DFT (r2SCAN) gives LiBaB9O15 (R3c) a calculated smallest valence-to-conduction band separation at the same k-point of 6.24 eV. DFT (r2SCAN) predicts that Ga4InPd (I4/mcm, No. 140) has an unsigned quadrupole coupling constant (QCC) of In of 274 MHz, a highest In NQR frequency of 45.6 MHz, an electric field gradient Vzz at Ga of 2.56 ×10²¹ V/m², a η of the EFG at Ga of 0.33, an unsigned quadrupole coupling constant (QCC) of Ga of 10.6 MHz and a highest Ga NQR frequency of 5.40 MHz. DFT (r2SCAN) gives Co3InS2Sn (R-3m, No. 166) (at 600 K) a frequency ω at which the normalized cumulative κL of 100 nm grains reaches 50% of 110 cm⁻¹ and a frequency ω at which the normalized cumulative κL of 100 nm grains reaches 90% of 236 cm⁻¹. DFT (r2SCAN) predicts that AsNi5Sc (P4/mmm, No. 123) has an average Bader volume of Sc of 9.3 Å³, an average Bader volume of Ni of 13.0 Å³ and an average Bader volume of As of 14.8 Å³. r2SCAN+rVV10 with HSE06 band edges predicts that P63/mmc Ti(10-11) on I-42d MgSiAs2(100) (remark: this method failed a lab check: a barrier's change between two metals on one substrate) has a barrier height ΦBn of 0.360 eV and a barrier height ΦBp of 1.40 eV. r2SCAN+rVV10 gives Ba3SmInS6 (R-3c) a me* (DOS) of 0.60 m0, an effective density of states in the conduction band at 300 K of 1.2e+19 per cm³, an energy separation to the next conduction band of 0.18 eV, an effective mass of holes of 2.0 m0, a mh* (DOS) of 5.3 m0 and an effective DOS Nv (T = 300 K) of 3.1e+20 per cm³. DFT (r2SCAN) gives the (110) surface of LaRhSi2 (Cmcm) (ending in La over Si) a surface energy per unit area of 1.4 J/m^2. HISS gives CaAuRuSi2 (I-4m2) a B0 of 138 GPa. DFT (r2SCAN) gives Au2O3Zn2 (P-1, No. 2) a density ρ of 9.84 g/cc, an energy relative to the most stable decomposition products of 139 meV per atom and a cohesion energy of 3.46 eV per atom. SOGGA gives ordered MgGeP1.5As0.5 (C2, No. 5) (P1 order with 67% unlike pairs) (remark: doubtful: it includes the strain energy of another functional's geometry) an energy relative to the ordered C2 structure of -0.009 meV per atom. r2SCAN+rVV10 predicts that ordered Hf0.25Zr0.75S2 (R-3m, No. 166) (remark: without LO-TO splitting) has an ω_max(Γ) of 332 cm⁻¹. DFT (r2SCAN) predicts that CaAg3Zn2 (P63/mmc) has a volume-specific absorption cross-section σ_abs/V of a small sphere in H₂O (400–700 nm) of 32 μm²/μm³ and a volume-specific absorption cross-section σ_abs/V of a small sphere in H₂O (700–1350 nm) of 2.7 μm²/μm³. r2SCAN with HSE06 band edges gives Al on Zn's site in Ca2ZnO3 (Cmc21) (in the growth that favours it most) an E_form at the VBM (q = +1) of -2.77 eV, an E_form at the VBM (q = 0) of 1.23 eV and an E_form at the VBM (q = -1) of 5.85 eV. r2SCAN+U predicts that Ca2CrNbO6 (I4/m) (remark: has imaginary modes) has a largest imaginary phonon frequency of -124 cm⁻¹ and a highest phonon frequency ω_max of 846 cm⁻¹. PET-OMat-S (machine-learned potential) gives Mg-site Zn (Zn_Mg) (site 3 of 5) in Mg15Sc (P-6m2, No. 187) (1 in 45) a substitutional energy of -0.2 eV. DFT (r2SCAN) gives Ni2Si2Zr (I4/mmm, No. 139) (+1.2% biaxial strain in the (001) plane) a (001) out-of-plane strain of -1.230 %. r2SCAN+rVV10 gives AgCeSe3Sr (Cmcm, No. 63) an electron band mass of 9.50 m0. r2SCAN+U gives ordered K1.5Na0.5FeO4 (P-3m1, No. 164) (remark: without LO-TO splitting) an ω_max(Γ) of 931 cm⁻¹. r2SCAN+rVV10 with HSE06 band edges gives Se-site N (N_Se) in K2S2SeTh (C2/m, No. 12) (in the growth that favours it most) (remark: further charges may be stable) a defect formation energy E^f for a mid-gap Fermi level of 1.62 eV. r2SCAN+rVV10 predicts that C13H12N2O2 (Cc) has a me* (DOS) of 15 m0, an effective density of states in the conduction band at 300 K of 1.5e+21 per cm³, an energy separation to the next conduction band of 0.00 eV, an effective mass of holes of 11 m0, a mh* (DOS) of 12 m0 and an effective DOS Nv (T = 300 K) of 1e+21 per cm³. r2SCAN+U+rVV10 predicts that Cl6NaNiRb2 (P-3m1, No. 164) has a local magnetic moment on Ni of 1.37 μB and a local magnetic moment on Cl of -0.05 μB. DFT (r2SCAN) gives CsTe4(101) surface (P2_1/c, No. 14) a surface energy per unit area of 0.2 J/m^2. DD-r2SCANH predicts that F6MgSi (R-3, No. 148) has an energy by which the lowest direct gap exceeds the band gap with the DD-r2SCANH functional of 0.00 eV. DFT (r2SCAN) gives LiCmP4O12 (C2/c, No. 15) an electric field gradient Vzz at Li of -0.134 ×10²¹ V/m², a η of the EFG at Li of 0.32, an unsigned quadrupole coupling constant (QCC) of Li of 0.130 MHz and a highest Li NQR frequency of 0.066 MHz.